Calculated properties

C16H24CdN8O8 in P-1 | r²SCAN+rVV10 shifted to the HSE06 gap | onset of direct absorption at 1 per μm 4.07 eV | calculated onset above band gap 0.11 eV | onset of direct absorption at 10 per μm 4.23 eV | direct absorption at 589 nm 0.00 per μm | efficiency of an ideal solar cell 0.5 μm thick by direct absorption 0.0 %
MgMnV5O12 in P1 | r²SCAN+U | field gradient Vzz (Mg) 1.26 ×10²¹ V/m² | field gradient's asymmetry (Mg) 0.53 | quadrupole coupling size (Mg) 6.05 MHz | highest NQR line (Mg) 1.73 MHz | field gradient Vzz (Mn) -4.21 ×10²¹ V/m² | field gradient's asymmetry (Mn) 0.63
CaLaPt4In2 in P-6m2 | r²SCAN | energy of formation -0.92 eV/atom
CaNi2Al in P4/mmm | PBEsol | density of states within about 0.2 eV of the Fermi level 0.565 states/eV per atom | shear modulus (Hill average) 35.35 GPa | Young's modulus (Hill average) 93.69 GPa | elastic constant C11 105.2 GPa | elastic constant C12 77.96 GPa | elastic constant C13 74.84 GPa
Sc4Ag3Al in R-3m | r²SCAN | plasma frequency 4.11 eV | rms Fermi velocity 4.28 ×10⁵ m/s | resistivity times mean free path 13.0 ×10⁻¹⁶ Ω m² | lowest plasma frequency 3.67 eV | highest plasma frequency 4.31 eV | resistivity times mean free path along best axis 11.9 ×10⁻¹⁶ Ω m²
NiRuAl2 in I-4m2 | HSE06 | lowest optical phonon at the zone centre (negative if imaginary) 108.0 cm⁻¹
Mg3RhPt2 in P4/mmm | r²SCAN | volume 15.1 Å³/atom
C12H15FN2O4 in C2 | r²SCAN+rVV10 | electrons per atom (filled shells, N 2p) 3.4 | band centre from the valence band top (filled shells, N 2p) -5.75 eV | electrons per atom (filled shells, F 2p) 5.3 | band centre from the valence band top (filled shells, F 2p) -4.74 eV
LaTiGe in I4/mmm | r²SCAN | interband ε2 (3 eV) 14 | interband ε2 (5 eV) 8.3
CsVSeS2 in P-1 | r²SCAN+rVV10 | electrons per atom (filled shells, S 3p) 4.6 | band centre from the valence band top (filled shells, S 3p) -3.16 eV
yttrium indium oxide in P63cm, V_{Y} defect, Wyck. 4b, frac. coords. 1/3 2/3 0.04 | r²SCAN with HSE06 band edges | transition level above valence band (-2/-3) 1.80 eV | transition level below conduction band (-2/-3) 1.77 eV
Pt5Ag3 in R-3m, at the lattice parameters of Pt5Pd3 | HSE06 | calculated band gap 0.00 eV
CuNiP2O7 in C2 | r²SCAN+U | mean phonon frequency (Cu) 169 cm-1 | mean phonon frequency (Ni) 212 cm-1 | mean phonon frequency (P) 641 cm-1 | mean phonon frequency (O) 525 cm-1
Sc5In2Bi in I4/mcm | r²SCAN | states at the Fermi level 0.69 per eV per atom
Sc3TaAl8 in R3m | r²SCAN | elastic constant (C11) 233 GPa | elastic constant (C12) 46.7 GPa | elastic constant (C13) 51.6 GPa | elastic constant (C33) 223 GPa | elastic constant (C44) 97.6 GPa | elastic constant (C14) 5.7 GPa
Dy3Si3O10F in P21/c | r²SCAN | distance to the next valence band 0.00 eV
Ba5Mg4In in P4/mmm | r²SCAN | states at the Fermi level per eV per atom of its element (Ba 5d) 0.93 | states at the Fermi level per eV per atom of its element (In 5s) 0.036 | states at the Fermi level per eV per atom of its element (In 5p) 0.86
Al3Ge10P3 in Pmm2 | r²SCAN+rVV10 | shear modulus 53 GPa | Young's modulus 131 GPa
Zr3Ni2Cu4 in P-62m | r²SCAN | nearest neighbours (Cu–Cu) 2.43 Å | nearest neighbours (Ni–Cu) 2.56 Å | nearest neighbours (Zr–Ni) 2.65 Å
LiNi2O4 (110) in Imma | r²SCAN+U+rVV10 (remark: may be polar) | surface energy 1.37 J/m2
Sr2Ca2BiSbO in I4mm, hole-type charge carriers | r²SCAN + spin-orbit coupling (remark: The undoped crystal's own electrons and holes change the coefficient by 10 μV/K or more up to 10¹⁸ per cm³ at 900 K, and the second set's often at heavier doping and lower temperature too. Those values hang on the gap, and on giving electrons and holes the same relaxation time. r2SCAN usually makes a gap too narrow. HSE06 gives these bands a gap of 0.90 eV) | highest power factor over relaxation time (300 K) 4.7 ×10¹⁰ W/(m K² s) | highest power factor over relaxation time (600 K) 12 ×10¹⁰ W/(m K² s) | highest power factor over relaxation time (900 K) 19 ×10¹⁰ W/(m K² s)
Cu2CdSiSe4 in Pmn21 | r²SCAN | refractive indices for light polarised (along a) 2.817 | refractive indices for light polarised (along b) 2.852 | refractive indices for light polarised (along c) 2.893
PrMo6Se8 in R-3 | r²SCAN | colour CIELAB (L*) 71 | colour CIELAB (a*) 1 | colour CIELAB (b*) -1 | colour CIELAB (C*) 2
Y2Ru3Al in R-3m | r²SCAN + spin-orbit coupling | spin magnetisation 0.22 T
Sr4PdTi3O12 in P-1 | r²SCAN + spin-orbit coupling (remark: The undoped crystal's own electrons and holes change the coefficient by 10 μV/K or more up to 10¹⁹ per cm³ at 900 K, and the second set's often at heavier doping and lower temperature too. Those values hang on the gap, and on giving electrons and holes the same relaxation time. r2SCAN usually makes a gap too narrow) | undoped conductivity over relaxation time (600 K) 0.00033 ×10¹⁸ per Ω m s | undoped conductivity over relaxation time (900 K) 0.021 ×10¹⁸ per Ω m s
MgCl2·H2O in Pnma | r²SCAN+rVV10 | shear modulus 7.6 GPa | Young's modulus 20.9 GPa | Poisson ratio 0.37 | density 2.10 g/cm³ | hydrostatic bulk modulus 27.4 GPa | universal anisotropy index 15
L12 FeNi3 | rVV10 | elastic constant C33 274 GPa | elastic constant C44 128 GPa | elastic constant C66 128 GPa; vs experiment: C44 124 GPa (298 K)
β-rhenium tetrachloride | r²SCAN+rVV10 | rms displacement at 298 K (Re, a) 0.094 Å | rms displacement at 298 K (Re, b) 0.118 Å | rms displacement at 298 K (Re, c) 0.112 Å | rms displacement at 298 K (Cl, a) 0.129 Å | rms displacement at 298 K (Cl, b) 0.150 Å | rms displacement at 298 K (Cl, c) 0.146 Å
ordered Ba0.25Sr0.75Mg2 in P3m1 | r²SCAN | volume 32.1 Å³/atom
P63/mmc Co(0001) on Fm-3m Pt(111) | r²SCAN+rVV10 | work of separation 4.54 J/m² | shortest distance across 2.44 Å | contact potential -0.63 eV
defect chalcopyrite ZnGa2Te4 in I-4 | full matrix elements in PBEsol, on HSE06's bands | hole mobility from full matrix elements 140 cm²/(V s)
ScFeZn11 in C2/m | r²SCAN | log moment slope with log volume 0.75 | hydrostatic bulk modulus 98.6 GPa